Computed values

When the Sr₀.₅Ba₀.₅HfO₃–KTaO₃ heterointerface on SrHf₀.₅Sn₀.₅O₃(001) is calculated with a dielectric-dependent hybrid + SOC (remark: this method failed a lab check: barrier for electrons), the Ec(KTaO₃) - Ec(Ba₀.₅Sr₀.₅HfO₃) is -2.035 eV.

When hexagonal K₃As (0001) grown on orthorhombic Ca₂Si (100) is calculated with r2SCAN+rVV10, the work per unit area to separate the interface into two free surfaces is 0.764 J m-2, the shortest film–substrate distance is 2.99 Å and the interface dipole potential step ΔV is -1.17 eV.

When EuZnPH (space group #186) is calculated with DFT (r2SCAN), the solar absorptance at zero transmittance is 73 %, the luminous transmittance of a 10 nm thick film is 67 %, the hyperbolic bandwidth is 0.00 eV and the average interband ε₂ between 800 and 2500 nm is 6.5.

We ran hybrid DFT (HSE06) on Mn₂NbV₃(PO₄)₆ (space group #1) and found that its calculated band gap is 2.69 eV.